First-principles data

ZrMo5Ge2 (P-4m2)
functional: GGA-PBEsol
conventional cell volume: 123.3 Å³
number of atoms in the cell: 8
volume per atom: 15.41 Å³

trigonal Zn$_4$S$_2$SeTe (P3m1)
functional: LDA
unit cell volume: 172.3 Å³
number of formula units Z: 1

In2Ga3P5 (Imm2)
functional: MACE-MPA-0 (machine-learned potential)
cell volume (20 atoms): 463.2 Å³
volume per atom: 23.16 Å³

orthorhombic HfPdSi (Pnma)
functional: PET-OMat-S (machine-learned potential)
unit cell volume (12 atoms): 195.2 Å³

L12 AgPt3 (Pm-3m)
functional: EAM (force field)
unit cell volume: 60.25 Å³
number of atoms in the cell: 4

tetragonal ScTa$_2$Ga$_4$ (I4/mmm)
functional: HSE
unit cell volume (14 atoms): 241.1 Å³
volume per atom: 17.22 Å³

orthorhombic ScNiAl (Cmcm)
functional: r²SCAN
unit cell volume: 368.4 Å³
number of atoms in the cell: 24

trigonal NiSn$_2$Te$_3$ (P3)
functional: r2SCAN+rVV10
cell volume (Z = 11): 1830 Å³
volume per atom: 27.72 Å³

YC2 (Fmmm)
functional: MACE-MPA-0 (machine-learned potential)
volume of the conventional unit cell: 167.6 Å³
number of formula units Z: 4
volume per atom: 13.97 Å³

orthorhombic Al$_4$GeSiO$_{10}$ (Amm2)
functional: SevenNet-0+D3(BJ) (machine-learned potential)
cell volume V: 309.0 Å³
number of formula units Z: 2

trigonal InGaN$_2$ (P3m1)
functional: MACE-MPA-0 (machine-learned potential)
unit cell volume: 55.32 Å³
number of formula units Z: 1
volume per atom: 13.83 Å³

tetragonal Ga$_4$AlN$_5$ (I$\bar{4}$)
functional: GGA-PBEsol
cell volume V: 223.8 Å³
number of formula units Z: 2

tetragonal RuNi$_3$Al$_4$ (P4/mmm)
functional: HSE
volume of the conventional unit cell (Z = 1): 97.40 Å³

cubic Li$_2$MgCd (Fm$\bar{3}$m)
functional: PET-MAD-S 1.6 (machine-learned potential)
unit-cell volume: 291.2 Å³
number of atoms in the cell: 16

tetragonal In$_4$SbBi$_3$ (I4mm)
functional: PBE+D3(BJ)
unit cell volume (16 atoms): 470.0 Å³
volume per atom: 29.38 Å³

hexagonal LiNi$_6$Si$_6$ (P6/mmm)
functional: r²SCAN
unit-cell volume: 457.1 Å³
number of atoms in the cell: 39

hexagonal AcAs (P6$_3$/mmc)
functional: r2SCAN+rVV10
volume of the unit cell: 134.6 Å³
number of atoms in the cell: 4

triclinic V$_4$O$_7$F$_5$ (P1)
functional: r2SCAN+U
unit cell volume (Z = 1): 202.1 Å³
volume per atom: 12.63 Å³

M-type LuTaO4 (C2/c)
functional: HSE
unit cell volume (24 atoms): 285.3 Å³
volume per atom: 11.89 Å³

Sr2LaTe3 (I4/mmm)
functional: r²SCAN
volume of the unit cell (12 atoms): 433.8 Å³

Li4O(OH)2 (I4/mmm)
functional: r²SCAN
cell volume (Z = 2): 150.3 Å³

orthorhombic Sc$_3$CSb (Cmmm)
functional: r²SCAN
volume of the unit cell: 377.8 Å³
number of formula units Z: 4
volume per atom: 18.89 Å³

orthorhombic Ag$_8$Ta$_7$PoF$_{48}$ (Cmmm)
functional: r²SCAN
unit cell volume (128 atoms): 1885 Å³
volume per atom: 14.73 Å³

cubic RuAl$_2$ (Fm$\bar{3}$m)
functional: GGA-PBEsol
volume of the unit cell (Z = 4): 196.4 Å³